- Cd4Se3S (Pmn21): r²SCAN+rVV10 B/G ratio 3.88, longitudinal sound velocity v$_L$ 3.73 km/s, v$_t$ 1.63 km/s, average sound velocity 1.84 km/s, Debye temperature T$_D$ 182 K, minimum lattice thermal conductivity 0.43 W/m-K
- tetragonal Zn$_2$AgBO$_4$ (I$\bar{4}$2m): r2SCAN meta-GGA B/G ratio 3.37, longitudinal sound velocity v$_L$ 6.05 km/s, v$_t$ 2.79 km/s, average sound velocity 3.14 km/s, Debye temperature T$_D$ 429 K, minimum lattice thermal conductivity 1.4 W/m-K
- tetragonal Zn$_2$GeSiN$_4$ (I$\bar{4}$2m): r2SCAN meta-GGA B/G ratio 1.80, longitudinal sound velocity v$_L$ 8.02 km/s, v$_t$ 4.53 km/s, average sound velocity 5.04 km/s, Debye temperature T$_D$ 680 K, minimum lattice thermal conductivity 2.0 W/m-K
- orthorhombic Ga$_2$ZnCuSr$_2$ (Ibam): r2SCAN meta-GGA (remark: metallic, and in good metals electrons carry most of the heat) B/G ratio 1.65, longitudinal sound velocity v$_L$ 3.79 km/s, v$_t$ 2.20 km/s, average sound velocity 2.44 km/s, Debye temperature T$_D$ 252 K, minimum lattice thermal conductivity 0.55 W/m-K
- C8H20Br2N2 (P21/c): r²SCAN+rVV10 B/G ratio 2.04, longitudinal sound velocity v$_L$ 3.96 km/s, v$_t$ 2.16 km/s, average sound velocity 2.41 km/s, Debye temperature T$_D$ 352 K, minimum lattice thermal conductivity 1.1 W/m-K
- cubic SnZrSr$_2$O$_6$ (Fm$\bar{3}$m): r2SCAN meta-GGA B/G ratio 1.72, longitudinal sound velocity v$_L$ 7.17 km/s, v$_t$ 4.10 km/s, average sound velocity 4.56 km/s, Debye temperature T$_D$ 566 K, minimum lattice thermal conductivity 1.5 W/m-K
- VW4Mo (C2/m): r2SCAN meta-GGA (remark: metallic, and in good metals electrons carry most of the heat) B/G ratio 2.14, longitudinal sound velocity v$_L$ 5.47 km/s, v$_t$ 2.94 km/s, average sound velocity 3.28 km/s, Debye temperature T$_D$ 392 K, minimum lattice thermal conductivity 1.0 W/m-K
- Ag3TaTe4 (P-43m): r²SCAN+rVV10 B/G ratio 2.14, longitudinal sound velocity v$_L$ 2.36 km/s, v$_t$ 1.27 km/s, average sound velocity 1.41 km/s, Debye temperature T$_D$ 132 K, minimum lattice thermal conductivity 0.27 W/m-K
- tetragonal Zn$_5$Cu$_4$Ti (P4/mmm): r2SCAN meta-GGA (remark: metallic, and in good metals electrons carry most of the heat) B/G ratio 2.50, longitudinal sound velocity v$_L$ 4.99 km/s, v$_t$ 2.55 km/s, average sound velocity 2.85 km/s, Debye temperature T$_D$ 361 K, minimum lattice thermal conductivity 1.0 W/m-K
- monoclinic In$_8$Mg$_2$Ca (C2/m): r2SCAN meta-GGA (remark: metallic, and in good metals electrons carry most of the heat) B/G ratio 3.68, longitudinal sound velocity v$_L$ 3.10 km/s, v$_t$ 1.39 km/s, average sound velocity 1.56 km/s, Debye temperature T$_D$ 159 K, minimum lattice thermal conductivity 0.38 W/m-K
- tetragonal Au$_3$AgSr$_2$Ge$_4$ (P$\bar{4}$m2): r2SCAN meta-GGA (remark: metallic, and in good metals electrons carry most of the heat) B/G ratio 3.30, longitudinal sound velocity v$_L$ 3.50 km/s, v$_t$ 1.62 km/s, average sound velocity 1.83 km/s, Debye temperature T$_D$ 196 K, minimum lattice thermal conductivity 0.49 W/m-K
- monoclinic Pd$_2$Mg$_3$La$_2$ (C2/m): r2SCAN meta-GGA (remark: metallic, and in good metals electrons carry most of the heat) B/G ratio 2.50, longitudinal sound velocity v$_L$ 4.02 km/s, v$_t$ 2.05 km/s, average sound velocity 2.30 km/s, Debye temperature T$_D$ 238 K, minimum lattice thermal conductivity 0.55 W/m-K